Computed values

2H-silicon carbide (P6$_3$mc, no. 186) | LDA | Hill shear modulus 198.3 GPa | Young's modulus E in the Hill approximation 461.9 GPa | elastic constant C$_{11}$ 531.1 GPa | elastic constant C$_{12}$ 108.7 GPa | elastic constant C$_{13}$ 52.11 GPa; vs expt.: SiC (phase not stated): Young's modulus 440 GPa (ceramic, highly dense); SiC (α, P63mc): shear modulus 179 GPa
ordered CaZn$_3$Si$_{0.5}$Ge$_{0.5}$ (Amm2, no. 38) | PET-OMat-S (machine-learned potential) | Hill shear modulus 37.11 GPa | Young's modulus E in the Hill approximation 92.37 GPa | ν$_H$ 0.245 | longitudinal sound velocity v$_l$ (polycrystalline) 4.660 km/s | S-wave velocity of the polycrystalline material 2.709 km/s | Debye temperature derived from elastic moduli 336.4 K
Cs$_3$Ag$_3$P$_2$ (R$\bar{3}$m, no. 166) | PET-OMAD-S (machine-learned potential) | Hill shear modulus 8.99 GPa | Young's modulus E in the Hill approximation 23.73 GPa | elastic constant C$_{11}$ 34.94 GPa | elastic constant C$_{12}$ 9.90 GPa | elastic constant C$_{13}$ 16.99 GPa | elastic constant C$_{33}$ 44.89 GPa
ordered YCo$_2$Si$_{0.5}$Ge$_{0.5}$As (Amm2, no. 38) | PET-OMat-S (machine-learned potential) | Hill shear modulus 57.87 GPa | Young's modulus E in the Hill approximation 150.5 GPa | maximum zone-centre phonon frequency ω$_{max}$ of the modelled cell 383.4 1/cm | alloy formation enthalpy from the I4mm parent compounds YCo$_2$SiAs and YCo$_2$GeAs 0.342 meV atom⁻¹ | ν$_H$ 0.300 | longitudinal sound velocity v$_l$ (polycrystalline) 5.340 km/s